Compound & Symmetry & Functional & Result \\
\hline
KI & Fm-3m & rev-vdW-DF2 & unit cell volume 346.7 Å³; number of formula units Z 4 \\
tetragonal Zr$_2$Al & I4/mmm & EAM (force field) & volume of the conventional unit cell 131.5 Å³; number of formula units Z 2; volume per atom 21.92 Å³ \\
Mg4IrPtAl2 & P-6m2 & r2SCAN+SOC & cell volume 140.2 Å³; number of atoms in the cell 8; volume per atom 17.53 Å³ \\
orthorhombic LiV$_3$Cu$_3$ & Cmmm & r2SCAN meta-GGA & unit-cell volume (28 atoms) 355.0 Å³ \\
tetragonal K$_2$MoOF$_5$ & I4mm & r2SCAN+D3(BJ)-ATM & cell volume 287.0 Å³; number of atoms in the cell 18 \\
rock-salt ScAs & Fm-3m & r2SCAN meta-GGA & volume of the conventional unit cell 164.8 Å³; number of formula units Z 4 \\
ScTiNi6 & P4/mmm & MACE-MPA-0 (machine-learned potential) & conventional cell volume 98.27 Å³; number of formula units Z 1 \\
triclinic MgCd$_2$ZnTe$_2$S$_2$ & P1 & PET-OMat-S (machine-learned potential) & unit cell volume 227.7 Å³; number of formula units Z 1; volume per atom 28.46 Å³ \\
tetragonal BaSrTe$_2$ & P4/mmm & DFT (PBEsol) & unit-cell volume 156.8 Å³; number of atoms in the cell 4 \\
orthorhombic ZrTi$_3$O$_8$ & Immm & GFN1-xTB (tight binding) & unit cell volume 234.2 Å³; number of atoms in the cell 24 \\
monoclinic Cu$_2$CdSnS$_3$Se & Cc & MACE-MPA-0 (machine-learned potential) & volume of the conventional unit cell (Z = 4) 725.9 Å³ \\
monoclinic LaCu$_2$BiO$_2$Te$_2$ & Cm & SevenNet-0 (machine-learned potential) & unit-cell volume (48 atoms) 986.4 Å³ \\